Simulation summary

Ca5O6V (10-1) [C2/m], Ca5O6V termination above Ca5O6V | r2SCAN+U | theoretical gap at face 1.44 eV
tetragonal yttrium orthoniobate [I41/a], Y_Nb | r2SCAN with HSE06 band edges (remark: further charges may be stable) | emission width at 300 K (electron capture at charge -1) 0.76 eV
ordered NaIn0.75Ga0.25S2 [R-3m] | r²SCAN | formation energy -1.07 eV per atom
Hf2ZrNiPt2Al3 [Amm2] | r²SCAN | states at the Fermi level per eV per atom of its element (Hf 5d) 0.27 | states at the Fermi level per eV per atom of its element (Zr 4d) 0.35 | states at the Fermi level per eV per atom of its element (Ni 3d) 0.15 | states at the Fermi level per eV per atom of its element (Pt 5d) 0.12 | states at the Fermi level per eV per atom of its element (Al 3p) 0.11
GeSe5Y6 [C2/m] | r²SCAN | shear modulus 46.0 GPa | Young's modulus 115 GPa | Poisson ratio 0.26 | density 5.70 g/cm³ | hydrostatic bulk modulus 78.7 GPa | universal anisotropy index 1.2
B2NiW2 [Immm] | r2SCAN + SOC (remark: The undoped crystal's own electrons and holes change the coefficient by 10 μV/K or more up to 10²¹ per cm³ at 300 K, up to 10²¹ at 600 K and up to 10²¹ at 900 K, and the second set's often at heavier doping and lower temperature too. Those values hang on the overlap, and on giving electrons and holes the same relaxation time. r2SCAN can close a real gap. HSE06 gives these bands no gap) | undoped Seebeck coefficient (300 K) 3 μV/K | undoped Seebeck coefficient (600 K) 14 μV/K | undoped Seebeck coefficient (900 K) 15 μV/K
CsNaTe2Zn [C2/c] | r2SCAN+rVV10 | electrons per atom (filled shells, Cs 5p) 6.0 | band centre from the valence band top (filled shells, Cs 5p) -8.65 eV | electrons per atom (filled shells, Zn 3d) 10 | band centre from the valence band top (filled shells, Zn 3d) -6.47 eV | electrons per atom (filled shells, Te 5s) 1.8 | band centre from the valence band top (filled shells, Te 5s) -10.23 eV
chalcopyrite copper aluminium ditelluride | r²SCAN | volume 27.4 Å³ per atom
Pd3RhSb2 [C2/m] | r²SCAN | interband ε2 (0.5 eV) 50 | interband ε2 (0.75 eV) 36 | interband ε2 (1 eV) 33 | interband ε2 (1.25 eV) 34 | interband ε2 (1.5 eV) 34 | interband ε2 (2 eV) 29
AgAu4Ge [Amm2] | r²SCAN | colour CIELAB (L*) 88 | colour CIELAB (a*) -1 | colour CIELAB (b*) 9 | colour CIELAB (C*) 9
C14H20CoN18S2 [P-1] | r2SCAN+rVV10 | formation energy 0.05 eV per atom
La2Pt3Sn [P63/mmc], Sb_Sn, 1 in 6 | r²SCAN | substitution energy -0.71 eV